First-principles data

Compound & Symmetry & Functional & Result \\
\hline
SiNH6F & R3m & PBEsol+D3 & unit cell volume (hexagonal axes, 27 atoms) 255.4 Å³ \\
KNO$_{2}$ & #8 & r2SCAN+rVV10 & unit cell volume (8 atoms) 137.7 Å³ \\
BiTeCl & P63mc & SevenNet-0+D3(BJ) (machine-learned potential) & volume of the conventional unit cell (Z = 2) 194.9 Å³; volume per atom 32.49 Å³ \\
iridium nickel silicide IrNiSi$_{2}$ & #31 & LDA & cell volume V 102.9 Å³; number of formula units Z 2 \\
Ti2CrN3 & P-3m1 & r2SCAN & volume of the unit cell 56.10 Å³; number of atoms in the cell 6; volume per atom 9.351 Å³ \\
intermetallic LaCuIn & #189 & r2SCAN & unit cell volume 211.9 Å³; number of formula units Z 3 \\
ScCu2PS2 & I4/mmm & PET-OMAD-S (machine-learned potential) & unit-cell volume 212.8 Å³; number of formula units Z 2; volume per atom 17.73 Å³ \\
silver gallium phosphide AgGa$_{2}$P$_{5}$ & #121 & HSE06+D3 & cell volume (Z = 2) 305.8 Å³; volume per atom 19.11 Å³ \\